When Sn5Ni3Sr2 (space group Ibam, no. 72) is calculated with r2SCAN+DMFT at 600 K with a fixed double counting, the magnetic-ion character at the poorer band edge in DMFT, set to 0 if gapless or if a wide band determines the gap is 0.00 % and the electronic heat capacity coefficient by DMFT is 11.5 mJ/(mol K²).
We ran PBEsol+DMFT on GaCoGe (space group P4/nmm, no. 129) and found that its γ is 5.634 mJ/(mol K²).